DFT results

CrMn3Ta2 in R-3m; WC (remark: doubtful: it includes the strain energy of another functional's geometry); formation energy from the elements -0.22 eV/atom
Ga3Mo2O12W in C2/m; r²SCAN; formation energy from the elements -2.15 eV/atom
YGaN2 in P3m1; PET-OMAD-S (machine-learned potential); formation energy from the elements -0.94 eV/atom
LaAuSn in F-43m; PET-OMAD-S (machine-learned potential); formation energy from the elements -0.90 eV/atom
Ni2P in P42/mnm; MACE-MPA-0 (machine-learned potential); formation energy from the elements -0.15 eV/atom [expt.: Ni2P (P-62m): formation enthalpy -44 kcal/mol, or -0.636 eV/atom (298 K)]
Cr3Pd in Cmmm; r²SCAN; formation energy from the elements 0.03 eV/atom
Au6Mn2Zn in P4_2/mnm; r²SCAN; formation energy from the elements -0.25 eV/atom
AuBa2I3 in P2_1/m; r2SCANh; formation energy from the elements -1.76 eV/atom
Ga2Mg2Se5 in P-3m1; rev-vdW-DF2; formation energy from the elements -0.88 eV/atom
NbNi2O6Sc in P-1; r2SCAN+U; formation energy from the elements -2.53 eV/atom
ZrTaSi in P-62m; r²SCAN; formation energy from the elements -0.69 eV/atom
Ti3Bi in Pm-3n; r²SCAN; formation energy from the elements -0.18 eV/atom
CaSi7As2 in Amm2; r²SCAN; formation energy from the elements -0.21 eV/atom
Cu4HgIn in F-43m; r²SCAN; formation energy from the elements 0.05 eV/atom
CuGaSSe in Cc; HSE; formation energy from the elements -0.68 eV/atom
InGaAlN3 in I212121; GGA-PBEsol (remark: doubtful: a label or description may not fit the structure that was computed); formation energy from the elements -0.68 eV/atom